| Crystal | Symmetry | Method | Result |
|---|---|---|---|
| strontium disilicide | P4/nmm, #129 | r²SCAN+D3(BJ) | unit cell volume (Z = 2) 139.5 Å³ |
| CuSbTe3 | Cmc21 | r2SCAN | unit cell volume 625.5 Å³; number of formula units Z 4; volume per atom 31.28 Å³ |
| Hg2GeO4 | Fddd, #70 | r²SCAN+D3(BJ) | unit cell volume 811.3 Å³; number of atoms in the cell 56; volume per atom 14.49 Å³ |
| Pt2Ge | P6_3/mmc, #194 | PBEsol | unit cell volume (6 atoms) 92.59 Å³; volume per atom 15.43 Å³ |
| Zn4CuNdSr3Na2Si5 | P6_3mc, #186 | r²SCAN+rVV10 | unit cell volume 707.2 Å³; number of atoms in the cell 32 |
| Zr4N5 | I4, #79 | r2SCAN | unit cell volume (144 atoms) 1892 Å³; volume per atom 13.14 Å³ |
| La2ZrS5 | Pnma | vdW-DF-cx | unit cell volume (32 atoms) 680.6 Å³ |
| Cd2MgCaBa2P2As2 | Cm, #8 | PBEsol | unit cell volume 508.8 Å³; number of atoms in the cell 20 |
| TaMgB4 | P6/mmm, #191 | r2SCAN | unit cell volume 56.10 Å³; number of atoms in the cell 6 |
| silicon dioxide | P6_222, #180 | optB86b-vdW | unit cell volume (Z = 3) 124.9 Å³; volume per atom 13.87 Å³ |
| platinum silicide | P2_13, #198 | PBE | unit cell volume (8 atoms) 121.5 Å³; volume per atom 15.18 Å³ |
| BaKP | P6_3/mmc, #194 | r²SCAN+rVV10 | unit cell volume 185.1 Å³; number of formula units Z 2 |